DFT results

Within r²SCAN+U, monoclinic Mn₄O₇F (space group No. 4) is found to have a nearest neighbours (Mn–O) of 1.82 Å and a nearest neighbours (Mn–F) of 1.98 Å. monoclinic CrMoO₄Cl (space group No. 12) was studied in r²SCAN+U, where its distance to the next valence band of its spin equals 0.13 eV. monoclinic tin sesquiselenide (space group No. 9) (at T = 300 K) was studied in r²SCAN+rVV10, where its lattice thermal conductivity (a) equals 0.65 W/(m K), its lattice thermal conductivity (b) equals 0.38 W/(m K) and its lattice thermal conductivity (c) equals 0.83 W/(m K). Within r²SCAN + SOC, monoclinic V₅Se₂S₆ (space group No. 12) is found to have a spin magnetisation of 0.44 T. A native Ge interstitial in type-II clathrate germanium (under the most favorable growth conditions for the defect) was studied in r²SCAN with HSE06 band edges (remark: further charges may be stable), where its formation energy with Fermi level in mid gap equals 1.85 eV. Within r²SCAN+rVV10 with HSE06 band edges, substitutional P on the As site in monoclinic GeSi₂As₃ (space group No. 12) (4i site, fractional coordinates 0.33, 0, 0.33, growth regime where this defect forms most readily) is found to have a formation energy with Fermi level in mid gap of -0.05 eV. Within r²SCAN shifted to the HSE06 gap, orthorhombic sodium monophosphide (space group No. 19) is found to have a refractive index at long wavelengths of 2.67, an electronic permittivity of 7.14, a refractive index at 589 nm of 3.17, a birefringence at long wavelengths of 0.410, a birefringence at 589 nm of 0.558 and an onset of direct absorption at 1 per μm of 1.60 eV. the ThSe(100)/Ni₃Sn₄(001) interface was studied in r²SCAN+rVV10, where its work of separation equals 1.70 J/m², its shortest distance across equals 2.47 Å and its contact potential equals -1.83 eV. Within PBEsol, tetragonal Zr₂VMnGe₂ (space group No. 115) (remark: doubtful) is found to have a lattice constant a of 3.702 Å, a lattice constant c of 7.071 Å, a density of 7.429 g/cm³ and a mean distance to the nearest neighbour of 2.600 Å. PtS2Cl6 (space group P-1) (at 4 GPa) was studied in TASK, where its mean electron mass equals 0.71 m_e. Within r²SCAN+U, monoclinic iron(III) phosphate (space group No. 14) is found to have a hole mass (at 3° from the normal to the bc plane) of 8.8 m_e, a hole mass (along b) of 13 m_e and a hole mass (at 3° from c) of 32 m_e. orthorhombic Tl₂Cu₂SnTe₄ (space group No. 72) was studied in r²SCAN+rVV10, where its volume equals 29.6 Å³/atom. cubic zirconium(IV) sulfide (space group No. 227) was studied in r²SCAN + SOC, where its valence split off energy equals 0.11 eV, its valence spin splitting equals 0.00 meV, its valence spin splitting coefficient α equals 0.00 eV Å, its conduction spin splitting equals 0.00 meV and its conduction spin splitting coefficient α equals 0.00 eV Å. MgHfPd2 (space group Cmmm) was studied in HSE06, where its calculated band gap equals 0.00 eV. Within r²SCAN and r²SCAN+rVV10, monoclinic NbSeCl₃ (space group No. 13) is found to have a static permittivity of 6.7. triclinic Ga₃Sb₃Te₄Se₂ (space group No. 2) (in the Ga₃Bi₃Te₄Se₂ lattice) was studied in PBEsol, where its mean distance to the nearest neighbour equals 2.961 Å and its mean distance from the Sb site to its 6 nearest neighbours equals 3.045 Å.